Computed values

HSE06 hybrid DFT run on C15H6CuN7S in Pmn2_1 finished: theoretical minimum direct energy gap = 1.84 eV, bandgap calculated with spin–orbit coupling (SOC) = 1.79 eV
r²SCAN+rVV10 run on ZnN4H8Te in P21 finished: shear modulus = 9.6 GPa, Young's modulus = 25.1 GPa, Poisson ratio = 0.31, ρ_calc = 2.95 g/cm^3, bulk modulus B = 21.5 GPa, elastic anisotropy (universal index) = 0.79
DFT (PBEsol) run on Mo2CrMn3 in R-3m finished: B_0 = 299 GPa
N12-SX run on BaMg3C4N8 in R-3m finished: theoretical bandgap energy = 4.53 eV